Calculated properties

r²SCAN+rVV10 gives I-42d CuGaTe2(110) on F-43m CdS(110) (remark: this method missed its lab check) a band offset CBM(film) − CBM(substrate) of 0.81 eV.
PBEsol gives Cu1 O1 S1 Y1 (space group R3̄m) a θD from the mean sound velocity of 429.6 K.